Simulation summary

With DFT-LDA, we obtain for ordered Sb2Te2.5Se0.5 (010) (Cm, #8) (8.5-Å-thick slab) (remark: doubtful: it includes the strain energy of another functional's geometry) an E_surf of 0.55 J/m^2. Calculations on the (0001) surface of Cu2Al3 (P-3m1) (15.2 Å film) with revPBE (remark: doubtful: it includes the strain energy of another functional's geometry) yield an E_surf of 1.05 J/m^2.